{"formula": "HfPtSSe3", "sg": "Cm", "xc": "HSE06+BSE", "excitation energy of the lowest-lying bright excitonic state [eV]": 1.599}
{"formula": "trigonal KMgIrCl6", "sg": "P312", "xc": "HSE06+BSE", "excitation energy of the lowest-lying bright excitonic state [eV]": 3.140}
{"formula": "monoclinic palladium selenate (PdSeO4)", "sg": "C2/c", "case": "on the lattice of PdSO4", "xc": "HSE06+BSE", "excitation energy of the lowest-lying bright excitonic state [eV]": 2.979}